Calculated properties

| crystal | space group | functional | remark | result |
|---|---|---|---|---|
| Ti2WSi5Ge | C2 | PET-OMAD-S (machine-learned potential) | - | conventional cell volume (18 atoms) 249.4 Å³ |
| Au1 Ba1 | P63/mmc | HSE03 | - | volume of the conventional unit cell (4 atoms) 142.7 Å³ |
| Ge3 Hf5 Si1 | P63/mcm | r²SCAN | - | volume of the conventional unit cell (18 atoms) 326.5 Å³ |
| Cu1 Ga2 O12 Si4 | C2 | r²SCAN+U+rVV10 | - | conventional cell volume 441.9 Å³; number of atoms in the cell 38 |
| Mo3 S6 Se2 W1 | P3m1 | PBE+D3(BJ) | - | unit cell volume 214.4 Å³; number of formula units Z 1 |
| Ge3 N1 Zr5 | P63/mcm | r²SCAN | - | unit cell volume 313.4 Å³; number of formula units Z 2; volume per atom 17.41 Å³ |
| Mn2Ru2Al | I4/mmm | r²SCAN | - | cell volume V (10 atoms) 135.6 Å³ |
| C2 Ge1 Hf3 | P63/mmc | PET-MAD-S 1.6 (machine-learned potential) | - | unit cell volume 176.5 Å³; number of formula units Z 2; volume per atom 14.71 Å³ |
| NbSi2 (niobium disilicide) | Cmcm | r²SCAN | - | volume of the unit cell (12 atoms) 180.2 Å³; volume per atom 15.02 Å³ |
| Sr2CaO3 | Fddd | r²SCAN | - | unit cell volume (Z = 16) 1537 Å³; volume per atom 16.01 Å³ |
| delafossite LaCuO2 | R-3m | optB86b-vdW | - | unit cell volume (hexagonal axes) 216.4 Å³; number of formula units Z 3 |
| Ce1 P1 Se1 | C2/m | r²SCAN | - | cell volume 578.4 Å³; number of formula units Z 8 |
| Cu1 Te2 Y1 | P3m1 | r²SCAN+rVV10 | - | unit cell volume (4 atoms) 111.1 Å³; volume per atom 27.78 Å³ |
| Cd1 S4 Se2 Zn5 | P3m1 | LDA | - | unit-cell volume (12 atoms) 246.5 Å³ |
| Ga5P3Sb2 | I-4m2 | PET-OMat-S (machine-learned potential) | - | volume of the conventional unit cell 485.3 Å³; number of formula units Z 2; volume per atom 24.27 Å³ |
| Ti6BGaSi | P-6 | GGA-PBEsol | - | volume of the unit cell (Z = 1) 131.4 Å³; volume per atom 14.60 Å³ |
| FeClF2 | C2221 | r²SCAN+U | - | conventional cell volume (Z = 4) 235.0 Å³ |
| Ca4 Li10 Na1 Nb1 S20 Si4 | I222 | r²SCAN+rVV10 | - | conventional cell volume (80 atoms) 1542 Å³ |
| Pd3Sn2Se2 | R-3m | r²SCAN+rVV10 | - | cell volume (hexagonal axes, Z = 3) 419.4 Å³ |
| LaRh4Sn | F-43m | r²SCAN | - | unit cell volume (24 atoms) 428.6 Å³; volume per atom 17.86 Å³ |
| Ge3 N8 Si1 Sn2 | C2 | PET-MAD-S 1.6 (machine-learned potential) | - | unit cell volume 339.2 Å³; number of atoms in the cell 28 |
| Fe1 Li1 Mn2 O4 | Pmn21 | r²SCAN+U | - | volume of the unit cell (16 atoms) 194.7 Å³; volume per atom 12.17 Å³ |
| MgZrO3 | R-3 | rigid-ion Morse (force field) | - | conventional cell volume (hexagonal axes) 358.7 Å³; number of atoms in the cell 30; volume per atom 11.96 Å³ |
| MoCo3 | P-6m2 | r²SCAN | doubtful | cell volume V 48.29 Å³; number of atoms in the cell 4; volume per atom 12.07 Å³ |
| Bi3 In3 Se8 | R-3m | GGA-PBEsol | - | volume of the unit cell (hexagonal axes) 1258 Å³; number of atoms in the cell 42 |
| In1 Mo1 Nb2 O6 | Amm2 | r²SCAN | - | volume of the conventional unit cell (Z = 2) 304.0 Å³ |
| Ag1 Er1 S2 | R-3m | GGA-PBEsol | - | conventional cell volume (hexagonal axes) 238.5 Å³; number of formula units Z 3; volume per atom 19.88 Å³ |
| Pd1 S1 Se1 | P212121 | r²SCAN+rVV10 | - | conventional cell volume 246.4 Å³; number of atoms in the cell 12 |
| TiAsSe4 | P2/m | rev-vdW-DF2 | - | cell volume 136.5 Å³; number of atoms in the cell 6 |
| Rb2AsSnH | P21/m | PET-MAD-S 1.6 (machine-learned potential) | - | unit cell volume 316.4 Å³; number of formula units Z 2 |
| Cd1 Pd1 | Pm-3m | rev-vdW-DF2 | - | volume of the unit cell 34.88 Å³; number of atoms in the cell 2 |
| antiperovskite Ba3SnO | Pm-3m | rSCAN | - | cell volume V 165.2 Å³; number of atoms in the cell 5; volume per atom 33.05 Å³ |